Calculated properties

hexagonal Pd₂Ge / HSE06 + spin-orbit coupling / conductivity-to-relaxation-time ratio (undoped, a direction, 300 K) 470 ×10¹⁸ per Ω m s / conductivity-to-relaxation-time ratio (undoped, a direction, 600 K) 480 ×10¹⁸ per Ω m s / conductivity-to-relaxation-time ratio (undoped, a direction, 900 K) 480 ×10¹⁸ per Ω m s / intrinsic c-axis conductivity normalised by the relaxation time τ at 300 K 690 ×10¹⁸ per Ω m s / intrinsic c-axis conductivity normalised by the relaxation time τ at 600 K 690 ×10¹⁸ per Ω m s / intrinsic c-axis conductivity normalised by the relaxation time τ at 900 K 690 ×10¹⁸ per Ω m s
Cu₂GaAlTe₄ [I-4] / r2SCAN + spin-orbit coupling (remark: The undoped crystal's own electrons and holes change the coefficient by 10 μV/K or more up to 10¹⁸ per cm³ at 900 K, and the second set's often at heavier doping and lower temperature too. Those values hang on the gap, and on giving electrons and holes the same relaxation time. r2SCAN usually makes a gap too narrow. HSE06 gives these bands a gap of 1.39 eV) / intrinsic electrical conductivity divided by the relaxation time at 600 K 0.0014 ×10¹⁸ per Ω m s / intrinsic electrical conductivity divided by the relaxation time at 900 K 0.040 ×10¹⁸ per Ω m s